Cs2KCoF6 [Immm], (001) surface, ending in F over 2 Cs, from the bulk band edges by r2SCAN+U → E_vac − E_CBM 3.84 eV
Ti₃Pt₄Bi₂Sb₂(001) surface [I-42m], terminated by half a layer of Pt, with TiBi₂ beneath, from the bulk band edges by DFT-r2SCAN → E_vac − E_CBM 3.97 eV
InAl₇N₈(021) surface [Cm], InAl₃N₄-terminated, with N beneath, from the bulk band edges by DFT-r2SCAN → E_vac − E_CBM 1.90 eV
Cs₂Te₃(110) surface [Cmc2₁], t_film = 20.6 Å by HSE06@PBE → E_vac − E_CBM 3.11 eV
BiCr₃(BO₃)₄(11-23) surface [R32], terminated by O (out of BO), with half a layer of O and Cr beneath, from the bulk band edges by r2SCAN+U → E_vac − E_CBM 2.82 eV
BiTaO₄ (bismuth tantalate) [Pnna], (100)-oriented surface, terminated by 2 O, with TaO₂ beneath, from the bulk band edges by DFT-HSE06 → E_vac − E_CBM 2.63 eV
SrYBS₄(110) surface [P2₁/m], B-terminated, with half a layer of S and 2 S beneath, from the bulk band edges by DFT-HSE06 → E_vac − E_CBM 3.58 eV
Rb2AgAsS4 [P-1], (001) surface, ending in S over Rb, from the bulk band edges by r2SCAN+rVV10 → E_vac − E_CBM 2.66 eV
Ba3W2O9 [R-3c], (11-20) surface, ending in Ba3O2 over O, from the bulk band edges by DFT-HSE06 → E_vac − E_CBM 0.23 eV
Y₂Se₂S(101) surface [Immm], YSe-terminated, with S beneath, from the bulk band edges by r2SCAN+rVV10 → E_vac − E_CBM 3.28 eV
LaSi3N5 [P212121], (010) surface, ending in La over N, Si and N, from the bulk band edges by DFT-HSE06 → E_vac − E_CBM -0.51 eV
HfTi₂Pt₄Sb₄(101) surface [I-42m], terminated by half a layer of Sb, with Pt beneath, from the bulk band edges by DFT-r2SCAN → E_vac − E_CBM 3.86 eV
NZP-type BaZr₄(PO₄)₆(10-14) surface, O-terminated, with Zr₂O₂ beneath, from the bulk band edges by DFT-r2SCAN → E_vac − E_CBM 2.35 eV
MgHg₂S₃(100) surface [Cmc2₁], HgS-terminated, with MgS beneath, from the bulk band edges by r2SCAN+rVV10 → E_vac − E_CBM 4.97 eV
Rb3HCl2 [P-3m1], (11-20) surface, 9.0 Å film by DFT-PBEsol → E_vac − E_CBM 1.02 eV
Ruddlesden-Popper strontium orthostannate(001) surface [I4/mmm], O-terminated, with Sr beneath, from the bulk band edges by DFT-HSE06 → E_vac − E_CBM 0.81 eV
ZrS₂ (zirconium(IV) sulfide) [Fd-3m], (001)-oriented surface, t_film = 5.1 Å by r2SCAN+SOC → E_vac − E_CBM 4.58 eV
TlNdTe₂(10-14) surface [R-3m], Te-terminated, with TlNd beneath, from the bulk band edges by DFT-HSE06 (remark: 4f levels left out) → E_vac − E_CBM 3.23 eV
CaC2O4 [Pmna], (301) surface, ending in CaCO2 over CO2, from the bulk band edges by DFT-HSE06 → E_vac − E_CBM 2.83 eV
YCrO₄F(110) surface [C2/m], terminated by half a layer of O, with half a layer of O and Cr beneath, from the bulk band edges by DFT-HSE06 → E_vac − E_CBM 5.59 eV
rhombohedral boron carbide(10-11) surface [R-3m], terminated by half a layer of B, with C beneath, from the bulk band edges by DFT-r2SCAN → E_vac − E_CBM 4.88 eV
TaVO4 [P2/c], (010) surface, ending in 2 O over V, from the bulk band edges by DFT-HSE06 → E_vac − E_CBM 3.46 eV
Sn2GeSi [P21/m], (010) surface, 4.3 Å film, hydrogen-capped by DFT-HSE06 → E_vac − E_CBM 2.85 eV
Mg₂CdZnSe₄(100) surface [I-42m], t_film = 11.8 Å by DFT-r2SCAN → E_vac − E_CBM 5.32 eV
In₄AsP₃(100) surface [Amm2], In₂AsP-terminated, with In₂P₂ beneath, from the bulk band edges by DFT-HSE06 → E_vac − E_CBM 4.34 eV
RbTaV₂O₈(100) surface [Pnma], O-terminated, with 2 O beneath, from the bulk band edges by DFT-r2SCAN → E_vac − E_CBM 4.80 eV
Y₂Sc₂AlN₅(100) surface [C2/m], t_film = 14.1 Å by r2SCAN+SOC → E_vac − E_CBM 2.75 eV
hexagonal GeSb4Te7 [P-3m1], (0001) surface, ending in Te over Sb, Te and Ge, from the bulk band edges by r2SCAN+rVV10 → E_vac − E_CBM 4.25 eV
BiCu₂O₄(211) surface [I4₁/a], O-terminated, with Cu beneath, from the bulk band edges by DFT-HSE06 → E_vac − E_CBM 5.03 eV
Ca2Ti3O8 [C2/m], (31-1) surface, ending in 2 O over Ti, from the bulk band edges by DFT-r2SCAN → E_vac − E_CBM 3.60 eV
Ba2CaUO6 [P21/c], (001) surface, ending in 2 O over CaU, from the bulk band edges by DFT-HSE06 → E_vac − E_CBM 0.95 eV
RbH₂PO₃ (rubidium dihydrogen phosphite) [P2₁/c], (011)-oriented surface, H-terminated, with H and O beneath, from the bulk band edges by DFT-HSE06 → E_vac − E_CBM -0.53 eV